Simulation summary

BaV2TeO8 in P2_1/c, monoclinic, interstitial hydrogen atom, growth conditions most conducive to defect formation by r²SCAN with HSE06 band edges => defect formation energy E^f for a mid-gap Fermi level 0.60 eV
TbAl2Ge2 in P-3m1, trigonal by r²SCAN+rVV10 => ρ0λ 17.8 10⁻¹⁶ Ω m², resistivity times electron mean free path along the axis where the product is smallest 12.7 10⁻¹⁶ Ω m², ρλ along the worst axis 89.8 10⁻¹⁶ Ω m², majority-minus-minority spin polarisation of the current 0.00 %
CsBr in P6_3/mmc, hexagonal, initially wurtzite by SCAN+rVV10 => relative energy E_rel vs. the CsCl-type polymorph 116.9 meV per atom
ScInCl4Br2 in C2, monoclinic by PET-OMAD-S+D3(BJ) (machine-learned potential) => formation energy -1.67 eV/atom
Ca2Pd6P3 in P-62m, hexagonal by r²SCAN => K0 121 GPa
LiMgVO4 in Cmcm, electrons by HSE06 with spin–orbit coupling => Seebeck coefficient α for a doping density of 1e+18/cm³ at 900 K -864 uV/K, Seebeck coefficient α for a doping density of 1e+19/cm³ at 900 K -666 uV/K, Seebeck coefficient α for a doping density of 1e+20/cm³ at 900 K -468 uV/K, Seebeck coefficient α for a doping density of 1e+21/cm³ at 900 K -273 uV/K
TiV6Al in Amm2 by r²SCAN => magnitude of the Al quadrupole coupling constant 2.61 MHz, maximum aluminum nuclear quadrupole resonance (NQR) frequency 0.725 MHz
B2 LuAu in Pm-3m by r²SCAN => formation energy -0.92 eV/atom
AgAuCl4 in C2/c, monoclinic, oxygen at the chlorine position, crystallographic site 8f, atomic coordinates (0.12, 0.02, 0.41) by r²SCAN+rVV10 with HSE06 band edges => number of unpaired electrons in the +1 charge state 0.00, number of unpaired electrons in the 0 charge state 1, number of unpaired electrons in the -1 charge state 0.00
Ag2CdP2S6 in C2/c, monoclinic by r²SCAN+rVV10 => me* 0.30 m_0
Li3Ni5O10 in P1, triclinic by r²SCAN+U => max. atomic moment 1.65 μ_B, magnetic polarization J 0.00 T, energy advantage of parallel spin alignment over the best alternative arrangement -2 meV per magnetic atom
CoPt2Pd in P4/mmm, tetragonal by PBEsol (remark: without LO-TO splitting) => highest optical phonon frequency at Γ 256 cm^-1
zinc-blende ZnTe(110) on cubic SrSe(100) by r²SCAN+rVV10 => work per unit area to separate the interface into two free surfaces 0.256 J m⁻², d_min (film–substrate) 2.55 Å, interfacial dipole 0.971 eV
cubic Sc2O3 in Ia-3, cubic, interstitial molybdenum atom by r²SCAN with HSE06 band edges (remark: further charges may be stable) => (0/1+) level relative to the valence band maximum 4.12 eV, (0/1+) level's depth below the conduction band minimum 1.58 eV
CaSn2F6 in P-1 by r²SCAN+rVV10 => Vzz at the Ca nucleus 1.39 ×10²¹ V/m², asymmetry parameter of the electric field gradient at Ca 0.26, magnitude of the Ca quadrupole coupling constant 1.37 MHz, maximum calcium nuclear quadrupole resonance (NQR) frequency 0.291 MHz
BaCaPd2 in Amm2, orthorhombic by r²SCAN => real part ε1 of the complex permittivity for 633 nm light -0.38, imaginary dielectric function ε2(633 nm) 11